Computed values

formula  symmetry  method  result  measured
YMg₃  Pm-3m  DFT (PBE)  ρ 2.64 g/cm^3; E_hull (compound itself excluded from the hull) 15 meV per atom; cohesion energy 2.25 eV/atom; density of states at the Fermi level 0.94 per eV per atom  -
CsVSe₂  P-1  r²SCAN+rVV10  ρ 4.30 g/cm^3; E_hull (compound itself excluded from the hull) 52 meV per atom; cohesion energy 3.97 eV/atom  -
CoWCl₅  R3m  r²SCAN+U+rVV10  ρ 3.52 g/cm^3  -
LiCo₂Sn  Fm-3m  r2SCAN meta-GGA  ρ 7.97 g/cm^3; cohesion energy 3.43 eV/atom  -
CrSbSe₃  Pnma  r²SCAN+rVV10  ρ 5.81 g/cm^3; E_hull (compound itself excluded from the hull) -24 meV per atom; cohesion energy 3.52 eV/atom  -
RbS  Pbam  r²SCAN+rVV10  ρ 3.40 g/cm^3; E_hull (compound itself excluded from the hull) -34 meV per atom; cohesion energy 3.06 eV/atom  RbS (phase not stated): density 2.79 g/cm³
Hg2Nb4O5  P4/mmm  r2SCAN meta-GGA  ρ 8.20 g/cm^3; E_hull (compound itself excluded from the hull) 107 meV per atom; cohesion energy 5.59 eV/atom; density of states at the Fermi level 0.31 per eV per atom  -
bixbyite Lu₂O₃  -  r2SCAN meta-GGA  ρ 9.51 g/cm^3; E_hull (compound itself excluded from the hull) -601 meV per atom; cohesion energy 7.30 eV/atom  density 9.42 g/cm³ (theoretical density)
AlB2-type ThAl₂  -  r²SCAN+rVV10  ρ 6.80 g/cm^3; E_hull (compound itself excluded from the hull) -56 meV per atom; cohesion energy 5.13 eV/atom; density of states at the Fermi level 0.16 per eV per atom  density 6.85 g/cm³ (AlB2 type, powder, X-ray density)
Ca2La2Ni2O7  C2/m  r²SCAN+U  ρ 5.79 g/cm^3; E_hull (compound itself excluded from the hull) 64 meV per atom  -
Ni₃Zn₂Al  P-3m1  DFT (PBE)  ρ 7.64 g/cm^3; E_hull (compound itself excluded from the hull) 8 meV per atom; cohesion energy 3.70 eV/atom; density of states at the Fermi level 0.57 per eV per atom  -
LiCuS  F-43m  DFT (PBE)  ρ 3.94 g/cm^3; E_hull (compound itself excluded from the hull) 25 meV per atom; cohesion energy 3.46 eV/atom  -
V₄GaGe₂Si  I4/mcm  r2SCAN meta-GGA  ρ 6.67 g/cm^3; cohesion energy 4.54 eV/atom; density of states at the Fermi level 0.604 per eV per atom  -
MnRuO4  I41md  r²SCAN+U  ρ 6.11 g/cm^3; E_hull (compound itself excluded from the hull) -1 meV per atom; density of states at the Fermi level 0.09 per eV per atom  -
Sillén-type BaBiO₂Br  -  r²SCAN+rVV10  ρ 6.71 g/cm^3; E_hull (compound itself excluded from the hull) -76 meV per atom; cohesion energy 4.58 eV/atom  -
Cu₃OI  Pm-3m  DFT (PBEsol)  ρ 7.703 g/cm^3; mean distance to the closest neighbouring atom 2.251 Å; cell length a 4.158 Å; average distance from the Cu site to its 2 nearest neighbors 2.079 Å  -